Simulation summary

With RPBE, we obtain for a (116)-oriented MnNi2 surface (I4_1/amd, No. 141) a RPBE ΔE_ads(*C) of 2.33 eV.